DFT results

[r2SCAN meta-GGA] KAc(CN2)2 (I422): calculated energy band gap = 3.8 eV